| compound | Sommerfeld coefficient [mJ/(mol K²)], lab-measured |
|---|---|
| Pb (low-temperature linear term, rough value) | 2.93 |
| Pb | 3.04 |